## barium manganese fluoride (space group Cmc2<sub>1</sub>)
PBE+D3 results
ΔE<sub>f</sub>: -3.14 eV atom⁻¹

## β-thorium silicate
r²SCAN results
ΔE<sub>f</sub>: -3.61 eV atom⁻¹
measured: formation enthalpy -2110.8 kJ/mol (huttonite, 298.15 K)

## Ba2InAlO5 (space group Imma)
r²SCAN results
ΔE<sub>f</sub>: -2.81 eV atom⁻¹

## HfZr<sub>3</sub>Mn<sub>8</sub> (space group R3m)
r²SCAN results
ΔE<sub>f</sub>: -0.14 eV atom⁻¹

## Y<sub>2</sub>RuPt (space group P4/mmm)
r²SCAN results
ΔE<sub>f</sub>: -0.85 eV atom⁻¹

## wolframite indium tantalate
HSE results
ΔE<sub>f</sub>: -2.45 eV atom⁻¹

## FeVSe<sub>2</sub> (space group P-4m2)
r2SCAN+rVV10 results
ΔE<sub>f</sub>: -0.62 eV atom⁻¹

## VCu (space group Cmmm)
HSE results
remark: doubtful: it includes the strain energy of another functional's geometry
ΔE<sub>f</sub>: 0.27 eV atom⁻¹